Calculated properties

Formula & Symmetry & Method & Remark & Result \\
\hline
CaMn$_2$(P$_2$O$_7$)$_2$ & P1 & r²SCAN+U and HSE06 & signs depend on the cell's orientation & piezoelectric stress coefficient (e21) -0.31 C/m²; piezoelectric stress coefficient (e22) -0.30 C/m²; piezoelectric stress coefficient (e23) -0.27 C/m²; piezoelectric stress coefficient (e24) -0.35 C/m²; piezoelectric stress coefficient (e25) 0.19 C/m²; piezoelectric stress coefficient (e26) 0.19 C/m² \\
Cu$_3$P$_{11}$ & Cm & DFT (r2SCAN) & signs depend on the cell's orientation & piezoelectric stress coefficient (e11) -0.09 C/m²; piezoelectric stress coefficient (e12) 0.01 C/m²; piezoelectric stress coefficient (e13) -0.02 C/m²; piezoelectric stress coefficient (e15) -0.08 C/m²; piezoelectric stress coefficient (e24) -0.03 C/m²; piezoelectric stress coefficient (e26) 0.09 C/m² \\
Au$_2$O$_3$ & Fdd2 & DFT (r2SCAN) & signs depend on the cell's orientation & piezoelectric stress coefficient (e15) 0.30 C/m²; piezoelectric stress coefficient (e24) -0.09 C/m²; piezoelectric stress coefficient (e31) 0.43 C/m²; piezoelectric stress coefficient (e32) 0.21 C/m²; piezoelectric stress coefficient (e33) 0.11 C/m² \\
HfTi2Ni4Sb4 & I-42m & DFT (r2SCAN) & signs depend on the cell's orientation & piezoelectric stress coefficient (e14) -0.26 C/m²; piezoelectric stress coefficient (e36) -0.23 C/m² \\
VAs$_2$O$_7$ & P2$_1$ & r²SCAN+U and HSE06 & signs depend on the cell's orientation & piezoelectric stress coefficient (e34) -0.38 C/m²; piezoelectric stress coefficient (e36) -0.05 C/m² \\
BaBi$_2$Ga$_2$O$_7$ & C2 & DFT (r2SCAN) & signs depend on the cell's orientation & piezoelectric stress coefficient (e14) 0.16 C/m²; piezoelectric stress coefficient (e16) 0.25 C/m²; piezoelectric stress coefficient (e21) 0.29 C/m²; piezoelectric stress coefficient (e22) -0.05 C/m²; piezoelectric stress coefficient (e23) 0.55 C/m²; piezoelectric stress coefficient (e25) 0.08 C/m² \\
AuGeP & C2 & DFT (r2SCAN) & signs depend on the cell's orientation & piezoelectric stress coefficient (e14) -0.08 C/m²; piezoelectric stress coefficient (e16) 0.11 C/m²; piezoelectric stress coefficient (e21) 0.06 C/m²; piezoelectric stress coefficient (e22) -0.11 C/m²; piezoelectric stress coefficient (e23) 0.16 C/m²; piezoelectric stress coefficient (e25) -0.12 C/m² \\
Li$_2$BeSiO$_4$ & C222$_1$ & DFT (r2SCAN) & signs depend on the cell's orientation & piezoelectric stress coefficient (e14) 0.20 C/m²; piezoelectric stress coefficient (e25) 0.17 C/m²; piezoelectric stress coefficient (e36) 0.08 C/m² \\
CsGdSiS$_4$ & P2$_1$2$_1$2$_1$ & r²SCAN+rVV10 and HSE06 & signs depend on the cell's orientation & piezoelectric stress coefficient (e14) 0.00 C/m²; piezoelectric stress coefficient (e25) 0.02 C/m²; piezoelectric stress coefficient (e36) -0.04 C/m² \\
Li4Be3(PO4)3Cl & P-43n & DFT (r2SCAN) & signs depend on the cell's orientation & piezoelectric stress coefficient (e14) 0.10 C/m² \\
CaTa4O11 & P6322 & DFT (r2SCAN) & signs depend on the cell's orientation & piezoelectric stress coefficient (e14) -0.27 C/m² \\
BiTeCl & P63mc & r²SCAN+rVV10 and r²SCAN & signs depend on the cell's orientation & piezoelectric stress coefficient (e15) 0.15 C/m²; piezoelectric stress coefficient (e31) 0.31 C/m²; piezoelectric stress coefficient (e33) 0.28 C/m² \\
MgCd4S5 & R3m & r²SCAN+rVV10 and r²SCAN & signs depend on the cell's orientation & piezoelectric stress coefficient (e15) 0.19 C/m²; piezoelectric stress coefficient (e22) 0.28 C/m²; piezoelectric stress coefficient (e31) 0.19 C/m²; piezoelectric stress coefficient (e33) -0.40 C/m² \\
GaAl$_7$N$_8$ & Cm & DFT (r2SCAN) & signs depend on the cell's orientation & piezoelectric stress coefficient (e11) -1.37 C/m²; piezoelectric stress coefficient (e12) 0.57 C/m²; piezoelectric stress coefficient (e13) 0.56 C/m²; piezoelectric stress coefficient (e15) 0.00 C/m²; piezoelectric stress coefficient (e24) 0.01 C/m²; piezoelectric stress coefficient (e26) 0.31 C/m² \\
LaGaSe2 & Cm & r²SCAN+rVV10 and r²SCAN & signs depend on the cell's orientation & piezoelectric stress coefficient (e11) 0.00 C/m²; piezoelectric stress coefficient (e12) -0.06 C/m²; piezoelectric stress coefficient (e13) -0.07 C/m²; piezoelectric stress coefficient (e15) 0.11 C/m²; piezoelectric stress coefficient (e24) -0.34 C/m²; piezoelectric stress coefficient (e26) 0.01 C/m² \\
Bi$_{12}$FeO$_{20}$ & I222 & r²SCAN+U and HSE06 & signs depend on the cell's orientation & piezoelectric stress coefficient (e14) -1.62 C/m²; piezoelectric stress coefficient (e25) -1.24 C/m²; piezoelectric stress coefficient (e36) -1.19 C/m² \\
NH4V(HPO3)2 & Cmc21 & r²SCAN+U+rVV10 and HSE06 & signs depend on the cell's orientation & piezoelectric stress coefficient (e15) 0.23 C/m²; piezoelectric stress coefficient (e24) 0.13 C/m²; piezoelectric stress coefficient (e31) 0.10 C/m²; piezoelectric stress coefficient (e32) 0.02 C/m²; piezoelectric stress coefficient (e33) 0.27 C/m² \\
Sc$_4$Ti$_3$O$_{12}$ & P1 & DFT (r2SCAN) & signs depend on the cell's orientation & piezoelectric stress coefficient (e31) 0.43 C/m²; piezoelectric stress coefficient (e32) 0.16 C/m²; piezoelectric stress coefficient (e33) 0.66 C/m²; piezoelectric stress coefficient (e34) -0.10 C/m²; piezoelectric stress coefficient (e35) -0.15 C/m²; piezoelectric stress coefficient (e36) 0.13 C/m² \\
WMoO$_6$ & Amm2 & DFT (r2SCAN) & signs depend on the cell's orientation & piezoelectric stress coefficient (e15) -0.49 C/m²; piezoelectric stress coefficient (e24) -0.45 C/m²; piezoelectric stress coefficient (e31) 0.14 C/m²; piezoelectric stress coefficient (e32) -0.30 C/m²; piezoelectric stress coefficient (e33) -0.36 C/m² \\
Ca2CrO3(PO4) & Cm & r²SCAN+U and HSE06 & signs depend on the cell's orientation & piezoelectric stress coefficient (e31) 0.13 C/m²; piezoelectric stress coefficient (e32) -0.16 C/m²; piezoelectric stress coefficient (e33) 0.00 C/m²; piezoelectric stress coefficient (e35) -0.06 C/m² \\
Bi$_6$ZrO$_8$(PO$_4$)$_2$ & C2 & DFT (r2SCAN) & signs depend on the cell's orientation & piezoelectric stress coefficient (e14) 0.18 C/m²; piezoelectric stress coefficient (e16) 0.20 C/m²; piezoelectric stress coefficient (e21) 0.98 C/m²; piezoelectric stress coefficient (e22) 1.65 C/m²; piezoelectric stress coefficient (e23) 0.60 C/m²; piezoelectric stress coefficient (e25) -0.49 C/m² \\
AlZrSbO$_6$ & P4$_2$nm & DFT (r2SCAN) & signs depend on the cell's orientation & piezoelectric stress coefficient (e15) -0.43 C/m²; piezoelectric stress coefficient (e31) -0.23 C/m²; piezoelectric stress coefficient (e33) 0.12 C/m² \\
CeHf7O16 & P1 & DFT (r2SCAN) & signs depend on the cell's orientation & piezoelectric stress coefficient (e31) 0.30 C/m²; piezoelectric stress coefficient (e32) -0.02 C/m²; piezoelectric stress coefficient (e33) 0.35 C/m²; piezoelectric stress coefficient (e34) -0.18 C/m²; piezoelectric stress coefficient (e35) -0.09 C/m²; piezoelectric stress coefficient (e36) 0.09 C/m² \\
PtSeS & P3m1 & r²SCAN+rVV10 and r²SCAN & signs depend on the cell's orientation & piezoelectric stress coefficient (e15) -0.24 C/m²; piezoelectric stress coefficient (e22) 0.06 C/m²; piezoelectric stress coefficient (e31) -0.13 C/m²; piezoelectric stress coefficient (e33) -0.48 C/m² \\